Simulation summary

Calculations on Ba₃BAsS₇ in Pnma (at a temperature of 300 K) with r²SCAN+rVV10 yield a phonon thermal conductivity of 0.54 W m-1 K-1, a monoisotopic lattice thermal conductivity of 0.55 W m-1 K-1, a lattice thermal conductivity κL for 100 nm grains of 0.49 W m-1 K-1, a phonon thermal diffusivity of 0.38 mm²/s, a ρc_v of 1.40 MJ/(m³ K) and a heat-capacity-weighted mean anharmonic linewidth relative to frequency (%) of 5.4.
With HSE06 + SOC, we obtain for hole transport in CsSrF₃ in Pm3̄m a thermopower at 300 K for a doping level of 1e+18 cm⁻³ of 837 uV/K, a thermopower at 300 K for a doping level of 1e+19 cm⁻³ of 638 uV/K, a thermopower at 300 K for a doping level of 1e+20 cm⁻³ of 441 uV/K and a thermopower at 300 K for a doping level of 1e+21 cm⁻³ of 249 uV/K.
Calculations on NiGa₂TeO₆ in C2/c (at a temperature of 300 K) with r²SCAN+U yield a phononic part of the thermal conductivity for heat flow along the crystallographic a axis of 6.6 W m-1 K-1, a lattice thermal conductivity κl in the b direction of 6.3 W m-1 K-1 and a lattice thermal conductivity along the c axis of 10 W m-1 K-1.
With r²SCAN+rVV10 with HSE06 band edges, we obtain for ML platinum diselenide on a palladium ditelluride electrode (remark: this method failed a lab check: a barrier's change between two contacts, against spectra) a ΦBn of 0.751 eV and a ΦBp of 0.991 eV.
With r2SCAN, we obtain for Hf₃B₃C in Cmcm a volumetric mass density of 11.90 g/cm³, a decomposition energy (negative if stable) of 38 meV per atom, an E_coh of 7.45 eV atom⁻¹ and a density of states at the Fermi level of 0.25 per eV per atom.
With r²SCAN+U, we obtain for BaMn₂O₃ in Immm (remark: without LO-TO splitting) a highest Γ-point phonon frequency of 513 cm-1.
With r2SCAN, we obtain for substitutional hydrogen on the oxygen site (H_O) in amorphous Al₄₀O₆₀ (at.%) (mean across sites) (remark: the same calculation in HSE06 failed its lab check; a learned potential made the glass) a (0/+) level relative to the valence band maximum of 4.35 eV, a (-/0) level relative to the valence band maximum of 3.61 eV and a (-/+) level relative to the valence band maximum of 3.98 eV.
With r2SCAN, we obtain for CaAgZn in Imm2 a bare Drude plasma energy of 4.93 eV, a lowest unscreened intraband plasma energy over electric-field directions of 4.30 eV, an energy of the lowest-lying plasmon of 10.51 eV, a Q_LSP (−ε′/ε″) at 633 nm of 0.93, a percentage of solar radiation absorbed by an opaque slab of 27 % and a T_vis of a 10 nm film of 31 %.